First-principles data

compound, space group, case, functional, result
LaAlSi, P-6m2, on the lattice of LaAlGe, DFT (r2SCAN), lowest zone-center optical phonon frequency (negative if imaginary) 92.22 1/cm
Cs2In2(Te4O10)(TeO3)2, P-1, -, revPBE+D3, E_f -1.2 eV/atom
Co₅V₄As₅, I4̄, at 600 K, DFT (r2SCAN), frequency ω at which the normalized cumulative κ_L of 100 nm grains reaches 50% 94 1/cm; frequency ω at which the normalized cumulative κ_L of 100 nm grains reaches 90% 203 1/cm
hexagonal Hf₂S(101̄2) deposited on rhombohedral AgInO₂(011̄2), -, -, r2SCAN+rVV10, shortest interatomic distance across the interface 1.93 Å; interface dipole Δ -0.454 eV